First-principles data

According to r²SCAN, CaZrPd$_{2}$ intermetallic in P4/mmm has a Ca-3d N(E$_{F}$) per eV per Ca atom of 0.44, a Zr-4d N(E$_{F}$) per eV per Zr atom of 1.07 and a Pd-4d N(E$_{F}$) per eV per Pd atom of 0.18. According to r²SCAN, iron rhodium oxide (Fe$_{2}$RhO) in P3m1 has a Fe-3d N(E$_{F}$) per eV per Fe atom of 0.85, a Rh-4d N(E$_{F}$) per eV per Rh atom of 0.62 and an O-2p N(E$_{F}$) per eV per O atom of 0.098. According to r²SCAN, Y$_{2}$NiAu$_{3}$ intermetallic in Pmm2 has an Y-4d N(E$_{F}$) per eV per Y atom of 0.85, a Ni-3d N(E$_{F}$) per eV per Ni atom of 0.68 and an Au-5d N(E$_{F}$) per eV per Au atom of 0.074. At the r²SCAN level, BiO2 in P42/mnm shows a Bi-6s N(E$_{F}$) per eV per Bi atom of 0.27, a Bi-6p N(E$_{F}$) per eV per Bi atom of 0.053 and an O-2p N(E$_{F}$) per eV per O atom of 0.33. At the r²SCAN level, Ti3RuO8 in Immm shows a Ti-3d N(E$_{F}$) per eV per Ti atom of 0.031, a Ru-4d N(E$_{F}$) per eV per Ru atom of 0.36 and an O-2p N(E$_{F}$) per eV per O atom of 0.016. According to r²SCAN, Ru$_{2}$PdPt$_{8}$ intermetallic in C2/m has a Ru-4d N(E$_{F}$) per eV per Ru atom of 1.67, a Pd-4d N(E$_{F}$) per eV per Pd atom of 1.03 and a Pt-5d N(E$_{F}$) per eV per Pt atom of 1.07. At the r²SCAN level, scandium iridium gallium silicide (Sc$_{2}$Ir$_{5}$GaSi$_{2}$) in P4/mbm shows a Sc-3d N(E$_{F}$) per eV per Sc atom of 0.29, an Ir-5d N(E$_{F}$) per eV per Ir atom of 0.23, a Ga-4s N(E$_{F}$) per eV per Ga atom of 0.045, a Ga-4p N(E$_{F}$) per eV per Ga atom of 0.11 and a Si-3p N(E$_{F}$) per eV per Si atom of 0.12. According to r²SCAN, LaRh$_{3}$Bi$_{2}$ intermetallic in P2$_{1}$/m has a La-5d N(E$_{F}$) per eV per La atom of 0.35, a La-4f N(E$_{F}$) per eV per La atom of 0.064, a Rh-4d N(E$_{F}$) per eV per Rh atom of 0.64, a Bi-6s N(E$_{F}$) per eV per Bi atom of 0.040 and a Bi-6p N(E$_{F}$) per eV per Bi atom of 0.40. According to r²SCAN, Au$_{8}$ZnAl$_{2}$ intermetallic in P$\bar{1}$ has an Au-5d N(E$_{F}$) per eV per Au atom of 0.060, a Zn-3d N(E$_{F}$) per eV per Zn atom of 0.004 and an Al-3p N(E$_{F}$) per eV per Al atom of 0.30. According to r²SCAN, CaAu$_{2}$Al$_{5}$ intermetallic in Immm has a Ca-3d N(E$_{F}$) per eV per Ca atom of 0.21, an Au-5d N(E$_{F}$) per eV per Au atom of 0.073 and an Al-3p N(E$_{F}$) per eV per Al atom of 0.28. At the r²SCAN+rVV10 level, In$_{4}$SbTe$_{3}$ in I4/mmm shows an In-5s N(E$_{F}$) per eV per In atom of 0.22, an In-5p N(E$_{F}$) per eV per In atom of 0.16, a Sb-5s N(E$_{F}$) per eV per Sb atom of 0.024, a Sb-5p N(E$_{F}$) per eV per Sb atom of 0.25, a Te-5s N(E$_{F}$) per eV per Te atom of 0.019 and a Te-5p N(E$_{F}$) per eV per Te atom of 0.24. At the r²SCAN level, TiMo intermetallic in Cmmm shows a Ti-3d N(E$_{F}$) per eV per Ti atom of 1.22 and a Mo-4d N(E$_{F}$) per eV per Mo atom of 0.64. At the r²SCAN+rVV10 level, PdTe$_{2}$Se$_{4}$ in Cmmm shows a Pd-4d N(E$_{F}$) per eV per Pd atom of 0.61, a Te-5s N(E$_{F}$) per eV per Te atom of 0.033, a Te-5p N(E$_{F}$) per eV per Te atom of 0.38 and a Se-4p N(E$_{F}$) per eV per Se atom of 0.44. According to r²SCAN, yttrium rhodium palladium germanide (Y$_{2}$Rh$_{3}$PdGe$_{4}$) in P$\bar{4}$m2 has an Y-4d N(E$_{F}$) per eV per Y atom of 0.63, a Rh-4d N(E$_{F}$) per eV per Rh atom of 0.47, a Pd-4d N(E$_{F}$) per eV per Pd atom of 0.33, a Ge-4s N(E$_{F}$) per eV per Ge atom of 0.023 and a Ge-4p N(E$_{F}$) per eV per Ge atom of 0.34. At the r²SCAN level, ScRh$_{3}$Al$_{2}$ intermetallic in P$\bar{3}$m1 shows a Sc-3d N(E$_{F}$) per eV per Sc atom of 0.17, a Rh-4d N(E$_{F}$) per eV per Rh atom of 0.16 and an Al-3p N(E$_{F}$) per eV per Al atom of 0.13. According to r²SCAN+rVV10, francium mercury arsenide (FrHgAs) in P6$_{3}$/mmc has a Hg-5d N(E$_{F}$) per eV per Hg atom of 0.009, an As-4s N(E$_{F}$) per eV per As atom of 0.00 and an As-4p N(E$_{F}$) per eV per As atom of 0.085. According to r²SCAN, rhodium titanium sulfide (RhTi$_{3}$S$_{6}$) in R$\bar{3}$ has a Rh-4d N(E$_{F}$) per eV per Rh atom of 1.05, a Ti-3d N(E$_{F}$) per eV per Ti atom of 0.94 and a S-3p N(E$_{F}$) per eV per S atom of 0.17. At the r²SCAN level, Ce3AlC in Pm-3m shows a Ce-5d N(E$_{F}$) per eV per Ce atom of 0.49, a Ce-4f N(E$_{F}$) per eV per Ce atom of 0.73, an Al-3p N(E$_{F}$) per eV per Al atom of 0.27 and a C-2p N(E$_{F}$) per eV per C atom of 0.025. According to r²SCAN, Mg$_{3}$NbRh$_{4}$ intermetallic in Pmmm has a Nb-4d N(E$_{F}$) per eV per Nb atom of 0.64 and a Rh-4d N(E$_{F}$) per eV per Rh atom of 0.36. According to r²SCAN, Y3GeSe2 in P-3m1 has an Y-4d N(E$_{F}$) per eV per Y atom of 0.44, a Ge-4s N(E$_{F}$) per eV per Ge atom of 0.003, a Ge-4p N(E$_{F}$) per eV per Ge atom of 0.13 and a Se-4p N(E$_{F}$) per eV per Se atom of 0.064. According to r²SCAN, lanthanum rhodium gallium germanide (La$_{3}$RhGa$_{3}$Ge$_{2}$) in P$\bar{6}$2m has a Ge-4p N(E$_{F}$) per eV per Ge atom of 0.12. At the r²SCAN level, Sr$_{2}$Cu$_{3}$Ga$_{5}$ intermetallic in Ibam shows a Sr-4d N(E$_{F}$) per eV per Sr atom of 0.43, a Cu-3d N(E$_{F}$) per eV per Cu atom of 0.10, a Ga-4s N(E$_{F}$) per eV per Ga atom of 0.043 and a Ga-4p N(E$_{F}$) per eV per Ga atom of 0.41. At the r²SCAN level, TiGa$_{2}$ intermetallic in I4$_{1}$/amd shows a Ti-3d N(E$_{F}$) per eV per Ti atom of 0.68, a Ga-4s N(E$_{F}$) per eV per Ga atom of 0.018 and a Ga-4p N(E$_{F}$) per eV per Ga atom of 0.093. At the r²SCAN level, Ir$_{2}$PdZn$_{9}$ intermetallic in P4/mmm shows an Ir-5d N(E$_{F}$) per eV per Ir atom of 0.56, a Pd-4d N(E$_{F}$) per eV per Pd atom of 0.21 and a Zn-3d N(E$_{F}$) per eV per Zn atom of 0.011. At the r²SCAN+U level, copper platinum oxide (Cu$_{3}$PtO$_{6}$) in P1 shows a Cu-3d N(E$_{F}$) per eV per Cu atom of 0.11, a Pt-5d N(E$_{F}$) per eV per Pt atom of 0.25 and an O-2p N(E$_{F}$) per eV per O atom of 0.14. At the r²SCAN level, tungsten iridium nitride (W$_{3}$Ir$_{2}$N) in P4$_{1}$32 shows a W-5d N(E$_{F}$) per eV per W atom of 0.80, an Ir-5d N(E$_{F}$) per eV per Ir atom of 0.78 and a N-2p N(E$_{F}$) per eV per N atom of 0.14. At the r²SCAN level, HfRhAu2 in Cmcm shows a Hf-5d N(E$_{F}$) per eV per Hf atom of 0.68, a Rh-4d N(E$_{F}$) per eV per Rh atom of 0.29 and an Au-5d N(E$_{F}$) per eV per Au atom of 0.091. According to r²SCAN, YPtZn intermetallic in Pnma has an Y-4d N(E$_{F}$) per eV per Y atom of 0.73, a Pt-5d N(E$_{F}$) per eV per Pt atom of 0.15 and a Zn-3d N(E$_{F}$) per eV per Zn atom of 0.008. According to r²SCAN, YCuAl$_{3}$ intermetallic in I4mm has an Y-4d N(E$_{F}$) per eV per Y atom of 0.48, a Cu-3d N(E$_{F}$) per eV per Cu atom of 0.053 and an Al-3p N(E$_{F}$) per eV per Al atom of 0.18. At the r²SCAN+rVV10 level, ordered TiSe$_{0.5}$S$_{1.5}$ in Pm shows a Ti-3d N(E$_{F}$) per eV per Ti atom of 0.11, a Se-4p N(E$_{F}$) per eV per Se atom of 0.032 and a S-3p N(E$_{F}$) per eV per S atom of 0.023. According to r²SCAN, chromium cobalt boride (Cr$_{3}$Co$_{3}$B$_{4}$) in Amm2 has a Cr-3d N(E$_{F}$) per eV per Cr atom of 0.79, a Co-3d N(E$_{F}$) per eV per Co atom of 0.83 and a B-2p N(E$_{F}$) per eV per B atom of 0.12. At the r²SCAN level, platinum rhodium sulfide (PtRh$_{2}$S$_{4}$) in Fd$\bar{3}$m shows a Pt-5d N(E$_{F}$) per eV per Pt atom of 0.84, a Rh-4d N(E$_{F}$) per eV per Rh atom of 0.49 and a S-3p N(E$_{F}$) per eV per S atom of 0.41.